Calculated properties

[DFT (r2SCAN)] HfZnSi [Pnma]: Fermi-level DOS projected onto Hf 5d orbitals (per eV per Hf atom) = 0.34, Fermi-level DOS projected onto Zn 3d orbitals (per eV per Zn atom) = 0.007, Fermi-level DOS projected onto Si 3p orbitals (per eV per Si atom) = 0.046